Formula & Symmetry & Method & Result \\
\hline
Al2W3O12 & Pbcn & AM05 & conventional cell volume 1072 Å³; number of formula units Z 4; volume per atom 15.77 Å³ \\
LaYTa2O8 & C2 & PBEsol & conventional cell volume (24 atoms) 307.4 Å³ \\
Co1 Cr6 Nb2 Ni1 Zr2 & P2/m & PBEsol & conventional cell volume (Z = 1) 164.5 Å³ \\
B1 MgO & - & optB88-vdW & conventional cell volume (Z = 4) 75.68 Å³ \\
Na2LiSrBr5 & Cmc21 & r2SCAN+rVV10 & conventional cell volume (36 atoms) 1053 Å³ \\
Ca1 La4 Mg1 Se6 & P2/m & PBEsol & conventional cell volume (12 atoms) 311.0 Å³ \\
Rb3 Se4 V1 & Pnma & r2SCAN+rVV10 & conventional cell volume 1058 Å³; number of atoms in the cell 32; volume per atom 33.05 Å³ \\
Cd1 Cu2 S4 & I41/a & PBEsol & conventional cell volume (28 atoms) 493.1 Å³ \\
Cd3 Cs1 Li1 O4 & Cm & PBEsol & conventional cell volume 283.0 Å³; number of atoms in the cell 18 \\
Ga1 In1 P1 Sb1 & Pmm2 & PBEsol & conventional cell volume 107.3 Å³; number of formula units Z 1 \\
Al1 N1 V3 & Cmcm & MACE-MPA-0 (machine-learned potential) & conventional cell volume 242.8 Å³; number of formula units Z 4; volume per atom 12.14 Å³ \\
diamond cubic Si & Fd-3m & PET-OMAD-S (machine-learned potential) & conventional cell volume (8 atoms) 160.4 Å³ \\
As1 Co1 Hf1 Zr1 & P21/m & r²SCAN & conventional cell volume 138.4 Å³; number of atoms in the cell 8; volume per atom 17.30 Å³ \\
Nb1 Se2 Sn1 & P-6m2 & MACE-MPA-0 (machine-learned potential) & conventional cell volume (4 atoms) 97.29 Å³ \\
As4 Ge1 Sn2 & P-1 & r2SCAN+rVV10 & conventional cell volume 746.2 Å³; number of atoms in the cell 28 \\
C1 F4 & I-43m & optB86b-vdW & conventional cell volume 144.2 Å³; number of atoms in the cell 10 \\